| Compound | Symmetry | Case | expt. | Theory | Remark | Result |
|---|---|---|---|---|---|---|
| Ta13W3 | Amm2, #38 | - | - | DFT-r2SCAN | - | imaginary part of the dielectric constant due to interband transitions at 3 eV 17; imaginary part of the dielectric constant due to interband transitions at 5 eV 16 |
| strontium chlorite (Sr(ClO2)2) | Ccce, #68 | - | Sr(ClO2)2 (phase not stated): density = 3.23 g/cm³ (298 K) | r2SCAN+rVV10 | - | E_hull 278 meV/atom; cohesive energy (E_coh) 3.30 eV per atom; density ρ 3.43 g/cm^3 |
| beta-niobium hemicarbide | - | substitutional Rh impurity at the Nb site (Rh_{Nb}), 1 in every 18 substituted | - | optB88-vdW | doubtful: it includes the strain energy of another functional's geometry | substitution energy 0.98 eV |
| Sn3Si4Ge7 | R3m, #160 | R3m-ordered, unlike-pair fraction 29% | - | BLYP | doubtful: it includes the strain energy of another functional's geometry | formation energy 0.12 eV per atom |
| Al0.75Ga0.25As0.25Sb0.75/InAs heterojunction, strained to InAs (001) | - | - | - | HSE06 with spin–orbit coupling | - | CBO (InAs − Al0.75Ga0.25As0.25Sb0.75) -1.256 eV; VBO (Al0.75Ga0.25As0.25Sb0.75 − InAs) 0.198 eV; theoretical energy gap of Al0.75Ga0.25As0.25Sb0.75 1.358 eV; theoretical energy gap of InAs 0.300 eV |
| EuUI6 | C2/c | (010) surface, ending in 2 I over EuUI4 | - | r2SCAN+rVV10 | - | work function Φ 5.54 eV |
| Y2Mn3RuGe4 | P-4m2 | (103) surface | - | DFT-r2SCAN | - | surface energy γ 1.18 J/m2 |
| BaSb | P-62m | - | - | HSE06 with spin–orbit coupling | - | Seebeck coefficient α at 300 K without doping -483 μV K⁻¹; Seebeck coefficient α at 600 K without doping -323 μV K⁻¹; Seebeck coefficient α at 900 K without doping -285 μV K⁻¹ |